{"compound": "FeSi-type osmium monosilicide", "method": "r²SCAN", "cell volume [Å³]": 107.7, "number of atoms in the cell": 8}
{"compound": "hexagonal Ru2Ta", "space_group": "P6_3/mmc, hexagonal", "method": "r²SCAN+SOC", "cell volume (Z = 2) [Å³]": 89.85}
{"compound": "monoclinic Sn2SeTe", "space_group": "Cm, monoclinic", "method": "PBEsol", "cell volume [Å³]": 687.1, "number of atoms in the cell": 24, "volume per atom [Å³]": 28.63}
{"compound": "trigonal Ga2Au2CaSr", "space_group": "P-3m1, trigonal", "method": "optPBE-vdW", "cell volume [Å³]": 142.9, "number of formula units Z": 1}
{"compound": "triclinic Ba7Sr8SnO32", "space_group": "P1, triclinic", "method": "r²SCAN0", "cell volume (48 atoms) [Å³]": 746.4, "volume per atom [Å³]": 15.55}
{"compound": "zircon-type ScAsO4", "space_group": "I41/amd", "method": "HSE06", "cell volume (Z = 4) [Å³]": 276.7}
{"compound": "triclinic C6H10CuN8O6", "space_group": "P-1, triclinic", "method": "r²SCAN+rVV10", "cell volume (Z = 1) [Å³]": 277.8}
{"compound": "Ca2HfS4", "space_group": "I4/mmm", "method": "r²SCAN", "cell volume [Å³]": 341.2, "number of atoms in the cell": 14}
{"compound": "orthorhombic BTO", "method": "SevenNet-l3i5+D3(BJ) (machine-learned potential)", "cell volume (Z = 2) [Å³]": 131.3, "volume per atom [Å³]": 13.13}
{"compound": "tetragonal Ni3CoPtFe5", "space_group": "P4mm, tetragonal", "method": "MACE-MPA-0 (machine-learned potential)", "cell volume (10 atoms) [Å³]": 120.9, "volume per atom [Å³]": 12.09}
{"compound": "rhombohedral BiSc2S", "space_group": "R-3m, rhombohedral", "method": "PBEsol", "cell volume (hexagonal axes, Z = 3) [Å³]": 253.1, "volume per atom [Å³]": 21.09}
{"compound": "monoclinic ScYSi2O7", "space_group": "C2, monoclinic", "method": "LDA", "cell volume (Z = 2) [Å³]": 258.7}
{"compound": "monoclinic WNbTaSi6", "space_group": "P2, monoclinic", "method": "PBE", "cell volume (Z = 1) [Å³]": 128.9, "volume per atom [Å³]": 14.32}
{"compound": "trigonal HgPbSSe", "space_group": "P3m1, trigonal", "method": "HSEsol", "cell volume (Z = 1) [Å³]": 124.1}
{"compound": "tetragonal MgSr2TeO6", "space_group": "I4/m, tetragonal", "method": "HSE06", "cell volume (20 atoms) [Å³]": 248.2}
{"compound": "tetragonal InZrHf2C", "space_group": "P4/mmm, tetragonal", "method": "SCAN", "cell volume (5 atoms) [Å³]": 91.06}
{"compound": "rhombohedral LiMg", "space_group": "R-3m, rhombohedral", "method": "PBE", "cell volume (hexagonal axes, 6 atoms) [Å³]": 126.7}
{"compound": "monoclinic Hf6C5", "space_group": "C2/m, monoclinic", "method": "r²SCAN", "cell volume [Å³]": 300.3, "number of atoms in the cell": 22}
{"compound": "tetragonal Al4RhSrSi2", "space_group": "P4/mmm, tetragonal", "method": "r²SCAN", "cell volume [Å³]": 150.3, "number of atoms in the cell": 8}
{"compound": "monoclinic TmNaP2O7", "space_group": "C2, monoclinic", "method": "r²SCAN", "cell volume (22 atoms) [Å³]": 278.7}
{"compound": "ZrTi2PdNi3P4", "space_group": "Pm", "method": "r²SCAN", "cell volume [Å³]": 155.9, "number of formula units Z": 1, "volume per atom [Å³]": 14.17}
{"compound": "monoclinic Ga4AuAgPt2", "space_group": "Pm, monoclinic", "method": "r²SCAN", "cell volume (8 atoms) [Å³]": 133.9}
{"compound": "K2Cu9CdV6O26", "space_group": "Pm", "method": "r²SCAN+U", "cell volume (44 atoms) [Å³]": 540.3}
{"compound": "cubic AlCa2AsO6", "space_group": "Fm-3m, cubic", "method": "MACE-MPA-0 (machine-learned potential)", "cell volume (40 atoms) [Å³]": 419.2, "volume per atom [Å³]": 10.48}